formula  symmetry  functional  remark  result
RbCaF3  Pm-3m  r2SCAN0  -  unit cell volume (Z = 1) 87.20 Å³
Mg1 Pb1 Se3 Zn1  P3m1, trigonal  PET-OMat-S (machine-learned potential)  -  unit cell volume 177.6 Å³; number of formula units Z 1
S1 Se3 W2  Cm, monoclinic  SevenNet-0+D3(BJ) (machine-learned potential)  -  unit cell volume 468.7 Å³; number of atoms in the cell 24; volume per atom 19.53 Å³
La1 Na3 Se3  R3̄, rhombohedral  DFT (PBEsol)  -  unit cell volume (hexagonal axes) 1192 Å³; number of formula units Z 6
Er2 Li1 Na1 Te4  R3̄m, rhombohedral  r2SCAN meta-GGA  -  unit cell volume (hexagonal axes, 24 atoms) 714.7 Å³; volume per atom 29.78 Å³
In8 S2 Se1 Te1  Cm, monoclinic  PET-OMAD-S (machine-learned potential)  -  unit cell volume 619.4 Å³; number of atoms in the cell 24; volume per atom 25.81 Å³
B2 CoGa  -  r2SCAN-L  -  unit cell volume 23.21 Å³; number of formula units Z 1; volume per atom 11.60 Å³
Ag2 Cu1 Rb1 Se2  C2/m, monoclinic  r2SCAN meta-GGA  -  unit cell volume (12 atoms) 360.2 Å³
Fr2NbSeBr5  I4mm  HSE06 hybrid DFT  -  unit cell volume (Z = 2) 694.9 Å³
HgGaSbTe  R3m  r2SCAN meta-GGA  -  unit cell volume (hexagonal axes, 12 atoms) 383.0 Å³
B3 Ga2 Hf5  R3̄m, rhombohedral  DFT (PBEsol)  -  unit cell volume (hexagonal axes) 491.8 Å³; number of atoms in the cell 30; volume per atom 16.39 Å³
Co4 Ge2 Mn3  P3̄m1, trigonal  HISS  doubtful  unit cell volume (9 atoms) 122.0 Å³; volume per atom 13.56 Å³
H3 K5 O14 S5  C2/m, monoclinic  r2SCAN meta-GGA  -  unit cell volume (Z = 4) 1710 Å³; volume per atom 15.83 Å³
Cu1 K1 S3 Zr1  Cmcm, orthorhombic  r2SCAN meta-GGA  -  unit cell volume (24 atoms) 519.4 Å³; volume per atom 21.64 Å³
L12 TaRh₃  Pm3̄m, cubic  PBE0  -  unit cell volume (Z = 1) 57.08 Å³
C1 N2 Ta4  I4̄m2, tetragonal  PET-OMat-S (machine-learned potential)  -  unit cell volume 169.9 Å³; number of atoms in the cell 14
Bi2 Ca3 Mg1 N2 Zn2  Pm, monoclinic  PET-OMat-S (machine-learned potential)  doubtful: it relaxed to a cell whose proportions differ from the given one's by over 8%  unit cell volume 219.6 Å³; number of atoms in the cell 10
Bi1 In3 Te6  R3̄m, rhombohedral  r2SCAN+rVV10  -  unit cell volume (hexagonal axes, Z = 3) 1039 Å³
Sr1 Y1 Zn1  P4/nmm, tetragonal  r2SCAN meta-GGA  -  unit cell volume (Z = 2) 194.5 Å³
Cu1 Ga2 Rh4 Y1  P4/mmm, tetragonal  r2SCAN meta-GGA  -  unit cell volume (8 atoms) 117.6 Å³
Cs3 H4 Pd2 Rb1  Amm2, orthorhombic  r2SCAN meta-GGA  -  unit cell volume 526.7 Å³; number of formula units Z 2; volume per atom 26.34 Å³
As1 Nb1 P2 Ta2  Amm2, orthorhombic  TM  -  unit cell volume (12 atoms) 193.0 Å³
Hf7 O56 P16 Rh1  P1, triclinic  r2SCAN0  -  unit cell volume 1133 Å³; number of atoms in the cell 80
Cs2 N2 O1 Zn3  P6/mmm, hexagonal  DFT (PBE)  -  unit cell volume (8 atoms) 248.4 Å³
Al1 Dy2 Si2  Immm, orthorhombic  r2SCAN meta-GGA  -  unit cell volume 201.6 Å³; number of formula units Z 2
C3 Hf1 Nb1 Ta1  Imm2, orthorhombic  HSEsol  -  unit cell volume 135.2 Å³; number of atoms in the cell 12; volume per atom 11.26 Å³
Mg1 O3 Si1  Pmma, orthorhombic  r2SCAN+D3(BJ)  -  unit cell volume 107.5 Å³; number of atoms in the cell 10
Hg4 S3 Se1  Amm2, orthorhombic  DFT (PBEsol)  -  unit cell volume 441.2 Å³; number of formula units Z 2
Ga1 Sc3 Zn2  P4/mmm, tetragonal  SevenNet-l3i5 (machine-learned potential)  -  unit cell volume (Z = 1) 112.6 Å³
N5 Nb4 Ta1  P6̄m2, hexagonal  mBEEF  -  unit cell volume (10 atoms) 106.7 Å³
Fr2K2OBr2  I4/mmm  HSE06 hybrid DFT  -  unit cell volume 530.8 Å³; number of formula units Z 2; volume per atom 37.91 Å³
La1 O4 Sr1 V1  Cmcm, orthorhombic  r2SCAN meta-GGA  -  unit cell volume (28 atoms) 376.5 Å³